DFT results

O_{i}–S_{C} in 4H-SiC was studied in hybrid DFT (HSE06) (remark: S_C–O_i(+2) is lower with its parts further apart), where its total magnetic moment in charge state +2 equals 0 μB. Within r²SCAN+U, CoGe2F6 (C2/c) is found to have a 3d orbital population per Co atom (occupied states) of 7.1, a mean energy of the filled cobalt 3d states measured from the valence band edge of -2.22 eV, a 4s orbital population per Ge atom (occupied states) of 1.7, a mean energy of the filled germanium 4s states measured from the valence band edge of -3.83 eV, a 4p orbital population per Ge atom (occupied states) of 0.9 and a mean energy of the filled germanium 4p states measured from the valence band edge of -3.56 eV. A F_{O} center in BaP2O4H4 (Ccce) (1-in-16 replacement) was studied in r²SCAN+D4, where its net μ_spin per cell equals 1 μB and its maximum local spin moment equals 0.152 μB. SrY (P4/nmm) was studied in DFT (r2SCAN), where its 4d orbital population per Y atom (occupied states) equals 2.1.